{"compound": "BiCa₄AsO", "space_group": "I4mm, #107", "method": "HSE06 + spin-orbit coupling", "Seebeck coefficient at zero doping and T = 600 K [μV K⁻¹]": -30, "Seebeck coefficient at zero doping and T = 900 K [μV K⁻¹]": -38}
{"compound": "ErAgSn", "space_group": "P63mc", "method": "HSE06", "Seebeck coefficient at zero doping and T = 300 K [μV K⁻¹]": -11, "Seebeck coefficient at zero doping and T = 600 K [μV K⁻¹]": -20, "Seebeck coefficient at zero doping and T = 900 K [μV K⁻¹]": -27}
{"compound": "Cu2ZnSiTe2Se2", "space_group": "C2", "method": "HSE06 + spin-orbit coupling", "Seebeck coefficient at zero doping and T = 600 K [μV K⁻¹]": -556, "Seebeck coefficient at zero doping and T = 900 K [μV K⁻¹]": -351}
{"compound": "Nb3TeCl7", "space_group": "P-3m1", "method": "HSE06 + spin-orbit coupling", "remark": "The electrons are so heavy that they may hop rather than move in bands, which the calculation assumes", "a-axis Seebeck coefficient αa (undoped, T = 900 K) [μV K⁻¹]": -390}